Compound, Symmetry, System, Theory, Remark, Result
ZnSiN2, I-42d, -, r²SCAN, -, density of states effective mass for electrons 0.37 m_0; CB effective density of states at 300 K 5.5e+18 cm⁻³; spacing of the two lowest CBs 0.03 eV; hole mass 1.4 m_0; hole DOS effective mass 3.3 m_0; valence band effective density of states Nv at 300 K 1.5e+20 cm⁻³
AgAu2Pb, Cmc21, -, PBEsol, -, largest Ag–ligand distance in the first coordination shell 3.316 Å
CrAlF6, No. 148, -, r2SCAN+U, without LO-TO splitting, ω_max(Γ) 675 cm⁻¹
LuSF, R-3m, -, r²SCAN, -, average LO phonon energy 41 meV
Hf3TiC4, C2/m, "Mg substituting for Ti, 1 in 6", r²SCAN, -, substitution energy 4.55 eV
Zr5S8, No. 12, -, r²SCAN, -, C46 -5.9 GPa
Ba2LuO4, I4/mmm, -, r²SCAN, -, interband contribution to ε2 at 0.5 eV 7.4; interband contribution to ε2 at 0.75 eV 3.3; interband contribution to ε2 at 1 eV 4.5; interband contribution to ε2 at 1.25 eV 2.0; interband contribution to ε2 at 1.5 eV 6.2; interband contribution to ε2 at 2 eV 0.48
CsTaP2O8, No. 12, mobile holes (h⁺), HSE06 + spin-orbit coupling, "The holes are so heavy that they may hop rather than move in bands, which the calculation assumes", Seebeck coefficient α for a doping density of 1e+18/cm³ at 900 K 832 μV K⁻¹; Seebeck coefficient α for a doping density of 1e+19/cm³ at 900 K 634 μV K⁻¹; Seebeck coefficient α for a doping density of 1e+20/cm³ at 900 K 435 μV K⁻¹; Seebeck coefficient α for a doping density of 1e+21/cm³ at 900 K 240 μV K⁻¹
Zn9Cu4Sr, No. 140, -, r²SCAN, -, "bare plasma frequency ωpl 4.51 eV; vF,rms 5.60 ×10⁵ m/s; ρ0 × λ 14.7 ×10⁻¹⁶ Ω m²; ħω_p,min 4.47 eV; largest intraband plasma frequency 4.53 eV; figure of merit ρλ along the optimal transport axis 14.2 ×10⁻¹⁶ Ω m²"
InSbSe, Pm, "O on Se's site, site 1a at 0.6 0 0.86, in the growth that favours it most", r2SCAN+rVV10 with HSE06 band edges, -, defect formation energy at the valence band maximum (q = 0) 0.87 eV; defect formation energy at the valence band maximum (q = -1) 2.55 eV; defect formation energy at the valence band maximum (q = -2) 4.44 eV
Cu2Pd7Ba3, No. 166, -, r²SCAN, "metallic, and in good metals electrons carry most of the heat", bulk modulus divided by modulus of rigidity 2.77; longitudinal acoustic velocity 3.86 km s⁻¹; shear wave velocity 1.91 km s⁻¹; Debye velocity 2.14 km s⁻¹; ΘD 235 K; κ_min 0.58 W/m·K
SnSeS, No. 186, -, r2SCAN+rVV10, -, shear modulus 22.0 GPa; modulus of elasticity in tension 54.3 GPa; Poisson ratio 0.23; density 5.17 g cm⁻³; modulus of hydrostatic compression 25.1 GPa; universal anisotropic index 4.0
Ir2Ni3Fe2, No. 12, -, r²SCAN, -, shear modulus 99.7 GPa; modulus of elasticity in tension 262 GPa; Poisson ratio 0.31; density 13.1 g cm⁻³; modulus of hydrostatic compression 235 GPa; universal anisotropic index 0.90
InMg2AgS4, No. 8, -, r²SCAN, -, me* along b 0.20 m_0; conduction-band effective mass at 4° from the c axis 0.25 m_0; CB effective mass me* at 4° from the a* direction 0.31 m_0
amorphous 74.2ZnO·18.3MgO·7.5In2O3, -, -, r²SCAN, a learned potential made the glass, low-frequency dielectric constant 12.361
PbSc3B, No. 221, -, r²SCAN, -, calculated band gap 0.00 eV